Simulation summary

Compound & Symmetry & Method & Remark & Result \\
\hline
ordered Mg0.9375Zn0.0625O & P4/mmm & DFT-r2SCAN & - & dE_g/dP 49.1 meV/GPa; calculated hydrostatic deformation potential of the gap (dE_g/dlnV) -8.27 eV; bulk modulus B 168 GPa \\
lacroixite (NaAlPO4F) & - & DFT-r2SCAN & - & dE_g/dP 74.4 meV/GPa; calculated hydrostatic deformation potential of the gap (dE_g/dlnV) -8.61 eV; calculated dE_g^dir/d ln V -8.61 eV; bulk modulus B 116 GPa \\
HfZnCa2S5 & Cmc2_1 & DFT-r2SCAN & - & dE_g/dP -99.3 meV/GPa; calculated hydrostatic deformation potential of the gap (dE_g/dlnV) 4.28 eV; calculated dE_g^dir/d ln V 4.13 eV; bulk modulus B 43.1 GPa \\
HgMnSe4C4N4 & I-4 & DFT-r2SCAN & - & dE_g/dP -183 meV/GPa; calculated hydrostatic deformation potential of the gap (dE_g/dlnV) 1.23 eV; calculated dE_g^dir/d ln V 0.95 eV; volume dependence of the magnetic moment, ∂ln m/∂ln V 0.01; bulk modulus B 6.7 GPa \\
Au2CaF8 & I422 & DFT-r2SCAN & - & dE_g/dP -15.9 meV/GPa; calculated hydrostatic deformation potential of the gap (dE_g/dlnV) 0.63 eV; calculated dE_g^dir/d ln V 0.63 eV; bulk modulus B 39.4 GPa \\
FeMg2SbO6 & R3 & r2SCAN+U & - & dE_g/dP 6.3 meV/GPa; calculated hydrostatic deformation potential of the gap (dE_g/dlnV) -1.12 eV; calculated dE_g^dir/d ln V -1.69 eV; volume dependence of the magnetic moment, ∂ln m/∂ln V 0.01; bulk modulus B 179 GPa \\
C13H14Cl2N4OZn & P2/c & r2SCAN+rVV10 & - & dE_g/dP -101 meV/GPa; calculated hydrostatic deformation potential of the gap (dE_g/dlnV) 1.46 eV; calculated dE_g^dir/d ln V 1.49 eV; bulk modulus B 14.4 GPa \\
V4S9Br4 & P4/nmm & r2SCAN+rVV10 & - & dE_g/dP 5.7 meV/GPa; calculated hydrostatic deformation potential of the gap (dE_g/dlnV) -0.10 eV; calculated dE_g^dir/d ln V -0.10 eV; volume dependence of the magnetic moment, ∂ln m/∂ln V 0.38; bulk modulus B 16.9 GPa \\
SnAg2Te2 & Pm & r2SCAN+rVV10 & - & dE_g/dP -55.8 meV/GPa; calculated hydrostatic deformation potential of the gap (dE_g/dlnV) 1.68 eV; calculated dE_g^dir/d ln V 1.38 eV; bulk modulus B 30.1 GPa \\
RhLaF6 & Fm-3m & DFT-r2SCAN & - & dE_g/dP 35.0 meV/GPa; calculated hydrostatic deformation potential of the gap (dE_g/dlnV) -2.93 eV; calculated dE_g^dir/d ln V -2.94 eV; bulk modulus B 83.5 GPa \\
YGdO3 & Pnma & DFT-r2SCAN & - & dE_g/dP 15.7 meV/GPa; calculated hydrostatic deformation potential of the gap (dE_g/dlnV) -2.25 eV; volume dependence of the magnetic moment, ∂ln m/∂ln V 0.02; bulk modulus B 143 GPa \\
ZnBaOTe & P3m1 & r2SCAN+rVV10 & - & dE_g/dP 50.4 meV/GPa; calculated hydrostatic deformation potential of the gap (dE_g/dlnV) -2.39 eV; calculated dE_g^dir/d ln V -2.39 eV; bulk modulus B 47.3 GPa \\
V2IrS6 & P-1 & r2SCAN+rVV10 & - & dE_g/dP -42.3 meV/GPa; calculated hydrostatic deformation potential of the gap (dE_g/dlnV) 1.47 eV; calculated dE_g^dir/d ln V 1.11 eV; volume dependence of the magnetic moment, ∂ln m/∂ln V 0.33; bulk modulus B 34.8 GPa \\
SrPtP2O8 & C2/m & DFT-r2SCAN & - & dE_g/dP 29.3 meV/GPa; calculated hydrostatic deformation potential of the gap (dE_g/dlnV) -2.07 eV; calculated dE_g^dir/d ln V -1.89 eV; bulk modulus B 70.5 GPa \\
MgLiPO4 & Pnma & DFT-r2SCAN & - & dE_g/dP 66.2 meV/GPa; calculated hydrostatic deformation potential of the gap (dE_g/dlnV) -6.44 eV; calculated dE_g^dir/d ln V -6.44 eV; bulk modulus B 97.2 GPa \\
CoCsCl3 & P6_3/mmc & r2SCAN+U+rVV10 & - & dE_g/dP -63.7 meV/GPa; calculated hydrostatic deformation potential of the gap (dE_g/dlnV) 1.40 eV; calculated dE_g^dir/d ln V 1.36 eV; volume dependence of the magnetic moment, ∂ln m/∂ln V 0.04; bulk modulus B 21.9 GPa \\
SrMn3C4O12 & R32 & r2SCAN+U & - & dE_g/dP -30.8 meV/GPa; calculated hydrostatic deformation potential of the gap (dE_g/dlnV) 2.92 eV; calculated dE_g^dir/d ln V 3.49 eV; volume dependence of the magnetic moment, ∂ln m/∂ln V 0.04; bulk modulus B 94.8 GPa \\
PtMn2Se6 & C2/m & r2SCAN+rVV10 & - & dE_g/dP -179 meV/GPa; calculated hydrostatic deformation potential of the gap (dE_g/dlnV) 5.24 eV; calculated dE_g^dir/d ln V 4.64 eV; volume dependence of the magnetic moment, ∂ln m/∂ln V 0.33; bulk modulus B 29.2 GPa \\
MgCa2Li4Si2N6 & C2/m & DFT-r2SCAN & - & dE_g/dP 5.1 meV/GPa; calculated hydrostatic deformation potential of the gap (dE_g/dlnV) -0.53 eV; calculated dE_g^dir/d ln V -0.79 eV; bulk modulus B 104 GPa \\
Ca4P6N12S & I-43m & DFT-r2SCAN & - & dE_g/dP 31.3 meV/GPa; calculated hydrostatic deformation potential of the gap (dE_g/dlnV) -4.64 eV; calculated dE_g^dir/d ln V -5.50 eV; bulk modulus B 148 GPa \\
C2H3BF4LiN & P2_1/c & r2SCAN+rVV10 & - & dE_g/dP -41.8 meV/GPa; calculated hydrostatic deformation potential of the gap (dE_g/dlnV) 0.52 eV; calculated dE_g^dir/d ln V 0.64 eV; bulk modulus B 12.4 GPa \\
AgPO4 & C2/c & DFT-r2SCAN & - & dE_g/dP 72.0 meV/GPa; calculated hydrostatic deformation potential of the gap (dE_g/dlnV) -2.05 eV; calculated dE_g^dir/d ln V -2.07 eV; bulk modulus B 28.5 GPa \\
C11H11N3O4 & P-1 & r2SCAN+rVV10 & - & dE_g/dP -27.4 meV/GPa; calculated hydrostatic deformation potential of the gap (dE_g/dlnV) 0.43 eV; calculated dE_g^dir/d ln V 0.30 eV; bulk modulus B 15.8 GPa \\
KOH·4H2O & P21/c & r2SCAN+rVV10 & - & dE_g/dP 182 meV/GPa; calculated hydrostatic deformation potential of the gap (dE_g/dlnV) -3.67 eV; calculated dE_g^dir/d ln V -3.81 eV; bulk modulus B 20.2 GPa \\
NiB2S4O16 & C2/c & r2SCAN+U & - & dE_g/dP 80.5 meV/GPa; calculated hydrostatic deformation potential of the gap (dE_g/dlnV) -2.85 eV; calculated dE_g^dir/d ln V -3.37 eV; volume dependence of the magnetic moment, ∂ln m/∂ln V -0.03; bulk modulus B 35.4 GPa \\
BiAlO3 & Pcca & DFT-r2SCAN & - & dE_g/dP -1.0 meV/GPa; calculated hydrostatic deformation potential of the gap (dE_g/dlnV) 0.10 eV; calculated dE_g^dir/d ln V -0.46 eV; bulk modulus B 94.0 GPa \\
Ga2Te2S & Imm2 & r2SCAN+rVV10 & - & dE_g/dP -105 meV/GPa; calculated hydrostatic deformation potential of the gap (dE_g/dlnV) 3.01 eV; bulk modulus B 28.6 GPa \\
Ba2TeS & R-3m & r2SCAN+rVV10 & - & dE_g/dP -54.1 meV/GPa; calculated hydrostatic deformation potential of the gap (dE_g/dlnV) 2.08 eV; calculated dE_g^dir/d ln V 2.08 eV; bulk modulus B 38.5 GPa \\
ordered WSe0.5S1.5 & P-6m2 & r2SCAN+rVV10 & - & dE_g/dP -29.6 meV/GPa; calculated hydrostatic deformation potential of the gap (dE_g/dlnV) 1.21 eV; calculated dE_g^dir/d ln V -1.76 eV; bulk modulus B 40.9 GPa \\
PS2 & P2_1 & r2SCAN+rVV10 & - & dE_g/dP -122 meV/GPa; calculated hydrostatic deformation potential of the gap (dE_g/dlnV) 1.79 eV; calculated dE_g^dir/d ln V 1.93 eV; bulk modulus B 14.7 GPa \\
CuHo3SiS7 & P6_3 & DFT-r2SCAN & 4f levels left out & dE_g/dP -37.2 meV/GPa; calculated hydrostatic deformation potential of the gap (dE_g/dlnV) 2.75 eV; calculated dE_g^dir/d ln V 2.28 eV; bulk modulus B 74.1 GPa \\
C22H44N2O4 & P-1 & r2SCAN+rVV10 & - & dE_g/dP 228 meV/GPa; calculated hydrostatic deformation potential of the gap (dE_g/dlnV) -2.75 eV; calculated dE_g^dir/d ln V -2.75 eV; bulk modulus B 12.1 GPa \\